Computed values

Task: estimate the r2SCAN+U+rVV10 result for TlFeBr4 [I41/amd].
Answer: distance to the convex hull 44 meV atom⁻¹, mass per unit volume 4.37 g/cm^3 and ΔH_f (incl. SOC) -0.703 eV atom⁻¹

Q: What does r2SCAN+rVV10 give for C15H18N2 [#2]?
A: The distance to the convex hull is 115 meV atom⁻¹, the atomisation energy per atom is 4.86 eV atom⁻¹ and the mass per unit volume is 1.25 g/cm^3.

Task: estimate the r2SCAN+U result for Fr2NaUCl6 [#225].
Answer: distance to the convex hull 0.0 meV atom⁻¹ and mass per unit volume 4.55 g/cm^3

Q: What does DFT-r2SCAN give for YAgSnS3 [#62]?
A: The distance to the convex hull is 59 meV atom⁻¹, the atomisation energy per atom is 4.33 eV atom⁻¹, the mass per unit volume is 4.84 g/cm^3 and the ΔH_f (incl. SOC) is -1.145 eV atom⁻¹.

Task: estimate the r2SCAN+rVV10 result for NaLiCeBr6 [#163].
Answer: distance to the convex hull 4 meV atom⁻¹, atomisation energy per atom 3.53 eV atom⁻¹ and mass per unit volume 3.99 g/cm^3

Q: What does r2SCAN+rVV10 give for (NH4)2CrO4 [#12]?
A: The distance to the convex hull is 95 meV atom⁻¹, the atomisation energy per atom is 3.86 eV atom⁻¹ and the mass per unit volume is 1.99 g/cm^3.
As measured, (NH4)2CrO4 (C2/m) has a density of 1.89 g/cm³ (printed as specific gravity).

Q: What does DFT-r2SCAN give for RbP3O8 [P-3]?
A: The distance to the convex hull is 0.0 meV atom⁻¹, the atomisation energy per atom is 5.06 eV atom⁻¹ and the mass per unit volume is 3.26 g/cm^3.

Q: What does r2SCAN+rVV10 give for In2ZrS3 [P21/m]?
A: The distance to the convex hull is 32 meV atom⁻¹, the atomisation energy per atom is 4.53 eV atom⁻¹ and the mass per unit volume is 4.71 g/cm^3.

Q: What does r2SCAN+U give for NaLi3Fe2Ti2(PO4)6 [#146]?
A: The distance to the convex hull is 12 meV atom⁻¹ and the mass per unit volume is 3.04 g/cm^3.

Q: What does r2SCAN+U give for CsFeBP2O8(OH) [#14]?
A: The distance to the convex hull is 0.0 meV atom⁻¹ and the mass per unit volume is 3.46 g/cm^3.

Q: What does DFT-r2SCAN give for KLi2PS4 [#121]?
A: The distance to the convex hull is 0.0 meV atom⁻¹, the atomisation energy per atom is 3.53 eV atom⁻¹ and the mass per unit volume is 2.06 g/cm^3.

Q: What does r2SCAN+rVV10 give for SnSeS [Pmn21]?
A: The distance to the convex hull is 5 meV atom⁻¹, the atomisation energy per atom is 3.56 eV atom⁻¹, the mass per unit volume is 5.13 g/cm^3 and the ΔH_f (incl. SOC) is -0.473 eV atom⁻¹.

Q: What does r2SCAN+rVV10 give for C24H24MnN6O4 [#2]?
A: The distance to the convex hull is 184 meV atom⁻¹, the atomisation energy per atom is 5.03 eV atom⁻¹ and the mass per unit volume is 1.64 g/cm^3.

Q: What does r2SCAN+rVV10 give for Gd2GeAt2 [#164] (remark: One compound that might be among its lowest competing phases, Gd4GeAt6 (structure by analogy, space group C2/c, with 44 atoms in its primitive cell), went uncalculated, so the energy above the hull may be too low)?
A: The distance to the convex hull is 0.0 meV atom⁻¹.

Q: What does r2SCAN+rVV10 give for CsSrSbBr6 [#149]?
A: The distance to the convex hull is 75 meV atom⁻¹, the atomisation energy per atom is 3.13 eV atom⁻¹, the mass per unit volume is 3.61 g/cm^3 and the ΔH_f (incl. SOC) is -1.524 eV atom⁻¹.

Q: What does r2SCAN+rVV10 give for CsNaS [P4/nmm]?
A: The distance to the convex hull is 0.0 meV atom⁻¹, the atomisation energy per atom is 2.99 eV atom⁻¹ and the mass per unit volume is 3.52 g/cm^3.

Task: estimate the r2SCAN+U result for Tl2CuNiCl6 [I4/mmm].
Answer: distance to the convex hull 39 meV atom⁻¹, mass per unit volume 5.29 g/cm^3 and ΔH_f (incl. SOC) -0.943 eV atom⁻¹

Task: estimate the r2SCAN+rVV10 result for disilicon hexaiodide (SiI3) [#148].
Answer: distance to the convex hull 0.0 meV atom⁻¹, atomisation energy per atom 2.69 eV atom⁻¹, mass per unit volume 4.15 g/cm^3 and ΔH_f (incl. SOC) -0.379 eV atom⁻¹

Q: What does r2SCAN+rVV10 give for Cs2PaI2Br4 [#12]?
A: The distance to the convex hull is 8 meV atom⁻¹, the atomisation energy per atom is 3.72 eV atom⁻¹, the mass per unit volume is 4.92 g/cm^3 and the ΔH_f (incl. SOC) is -1.798 eV atom⁻¹.

Task: estimate the r2SCAN+rVV10 result for C8H5Mn2NO8 [P-1].
Answer: distance to the convex hull 155 meV atom⁻¹, atomisation energy per atom 5.39 eV atom⁻¹ and mass per unit volume 2.44 g/cm^3

Task: estimate the DFT-r2SCAN result for Na4Pt3O8 [R-3m].
Answer: distance to the convex hull 42 meV atom⁻¹, atomisation energy per atom 4.09 eV atom⁻¹, mass per unit volume 7.07 g/cm^3 and ΔH_f (incl. SOC) -1.170 eV atom⁻¹

Task: estimate the r2SCAN+U result for TbNiNpO6 [#163] (remark: 4f levels left out).
Answer: distance to the convex hull 33 meV atom⁻¹, mass per unit volume 7.69 g/cm^3 and non-4f contribution to the total magnetic moment 0.00 μB per formula unit

Q: What does r2SCAN+U give for CaNi(CO3)2 [#148]?
A: The distance to the convex hull is 3 meV atom⁻¹ and the mass per unit volume is 3.45 g/cm^3.

Q: What does r2SCAN+rVV10 give for AgBS2 [#15]?
A: The distance to the convex hull is 58 meV atom⁻¹, the atomisation energy per atom is 4.21 eV atom⁻¹ and the mass per unit volume is 4.12 g/cm^3.